La2NiGa (space group R3m) | HSE06 (remark: doubtful: it relaxed to a cell whose proportions differ from the given one's by over 8%) | cell volume V (hexagonal axes): 334.0 Å³ | number of atoms in the cell: 12
Sc2MgPd4Ga (space group R-3m) | r²SCAN | cell volume V (hexagonal axes, 24 atoms): 392.4 Å³
LiY3S3TeSe (space group P-6) | MACE-MPA-0 (machine-learned potential) | cell volume V: 336.1 Å³ | number of atoms in the cell: 9
Nb5Cu (space group P4/mmm) | PET-OMat-S (machine-learned potential) | cell volume V (Z = 1): 104.0 Å³
Mg3TeS2 (space group Cc) | r2SCAN+rVV10 | cell volume V: 614.9 Å³ | number of formula units Z: 4
Ca2Ni3PdP4 (space group P-4m2) | r²SCAN | cell volume V (Z = 1): 149.6 Å³ | volume per atom: 14.96 Å³
NaTeF5 (space group Pnma) | r²SCAN | cell volume V: 426.4 Å³ | number of atoms in the cell: 28
Mn4Fe4N (space group I4/mmm) | r²SCAN | cell volume V: 220.5 Å³ | number of formula units Z: 2
Ta3Nb3Pt2 (space group Pmm2) | MACE-MPA-0 (machine-learned potential) | cell volume V: 138.7 Å³ | number of atoms in the cell: 8
LiBaSr6Zn2Ti2N9 (space group P4/nmm) | r²SCAN | cell volume V: 739.2 Å³ | number of formula units Z: 2
Ir2CuZn4 (space group Cmmm) | r2SCAN+SOC | cell volume V (14 atoms): 202.9 Å³
ZrTi2Pd3Si3 (space group P3m1) | HSE06 | cell volume V (9 atoms): 154.4 Å³ | volume per atom: 17.15 Å³
Zr6Si2Al (space group P-62m) | SCAN | cell volume V (9 atoms): 182.0 Å³
B2 LaAg | HSE06+D3 | cell volume V: 52.56 Å³ | number of atoms in the cell: 2
AlB2-type TiB2 (space group P6/mmm) | PET-OMat-S (machine-learned potential) | cell volume V: 25.71 Å³ | number of atoms in the cell: 3
CuSnBi (space group R-3m) | LDA | cell volume V (hexagonal axes, Z = 6): 419.1 Å³
ScSbF6 (space group C2/m) | PBEsol | cell volume V: 294.1 Å³ | number of formula units Z: 2
Nb4Ru3Al (space group P4/mmm) | AM05 | cell volume V: 126.8 Å³ | number of formula units Z: 1
SnTe (space group R3m) | r2SCANh | cell volume V (hexagonal axes, 6 atoms): 198.6 Å³
AgPt3Cu2Al10 (space group Amm2) | MACE-MPA-0 (machine-learned potential) | cell volume V: 483.4 Å³ | number of atoms in the cell: 32
Y3ScMg4 (space group Im-3m) | PET-OMat-S (machine-learned potential) | cell volume V (Z = 2): 422.5 Å³ | volume per atom: 26.41 Å³
TiCoNi2Al2 (space group Amm2) | AM05 | cell volume V (Z = 2): 144.9 Å³ | volume per atom: 12.07 Å³
ZrTiSi2Te2 (space group P4mm) | HISS (remark: doubtful: it relaxed to a cell whose proportions differ from the given one's by over 8%) | cell volume V: 129.2 Å³ | number of formula units Z: 1
TiAg8 (space group I4/mmm) | r2SCAN-L | cell volume V (18 atoms): 319.4 Å³